1. HfWO$_4$ (space group C2/m): PET-OMat-S (machine-learned potential) lowest Γ-point phonon frequency excluding acoustic modes (imaginary reported as negative) 73.28 cm^-1